DFT results

HSE predicts that Ca2Sn3O8 (P63mc) has a calculated direct band gap of 3.95 eV, a calculated electronic band gap E_g with SOC included of 3.92 eV and a calculated minimum vertical band gap in the presence of SOC of 3.95 eV.